Simulation summary

rock-salt ThC [Fm-3m] by DFT-HSE06 => unit cell volume 153.4 Å³, number of formula units Z 4